When Ba3As2O6 (R-3m) is calculated with r²SCAN, the V/N is 18 Å³ per atom.
When CsCa2Cl5 (Immm) is calculated with r²SCAN+rVV10, the hole eff. mass (a direction) is 4.9 m_0, the hole effective mass along the c axis is 12 m_0 and the hole effective mass along [010] is 20 m_0.
We ran r²SCAN+rVV10 on KGe2Cl6 (C2/m) and found that its closest Ge–Cl contact distance is 2.25 Å and its closest K–Cl contact distance is 3.10 Å.
We ran HSE06 on TiV2Fe (Immm) and found that its density of states within about 0.2 eV of the Fermi energy is 0.417 states/eV per atom and its ⟨vF⟩ is 5.561 10⁵ m/s.
We ran r²SCAN with HSE06 band edges on a vacancy on the O sublattice in lead uranate (PbUO4) (Pbcm) (at (0.3, 0.09, 0.58), Wyckoff 8e, for the growth condition that minimizes the defect's E_f) (remark: further charges may be stable) and found that its defect formation energy at mid-gap is 0.68 eV.
We ran r²SCAN on LaSc3 (P-6m2) and found that its K0 is 44 GPa.
When silicon disulfide (110) on gallium arsenide (110), fit 2 is calculated with r²SCAN+rVV10 with HSE06 band edges, the barrier height for holes going from SiS2 to GaAs is -2.06 eV and the barrier height for electrons going from GaAs to SiS2 is 0.511 eV.
When CoRuP (P4/nmm) is calculated with r²SCAN, the ε2^inter(0.5 eV) is 15, the ε2^inter(0.75 eV) is 17, the ε2^inter(1 eV) is 22, the ε2^inter(1.25 eV) is 27, the ε2^inter(1.5 eV) is 28 and the ε2^inter(2 eV) is 34.